{"formula": "Ga7InSb8 (110)", "sg": "F-43m, #216", "xc": "r²SCAN+rVV10", "surface semilocal electron affinity [eV]": 4.15, "surface semilocal ionisation energy [eV]": 4.61}
{"formula": "TaSr2KO5 (011)", "sg": "Immm, #71", "xc": "r²SCAN+rVV10", "surface semilocal electron affinity [eV]": -0.21, "surface semilocal ionisation energy [eV]": 3.69}
{"formula": "orthorhombic perovskite AlScO3 (121)", "xc": "r²SCAN+rVV10", "remark": "about 0.5 eV less on a face of like energy", "surface semilocal electron affinity [eV]": 2.46, "surface semilocal ionisation energy [eV]": 7.65}
{"formula": "FrSiON", "sg": "Cmce", "case": "(010) surface", "xc": "r²SCAN+rVV10", "surface semilocal electron affinity [eV]": -0.06, "surface semilocal ionisation energy [eV]": 1.98}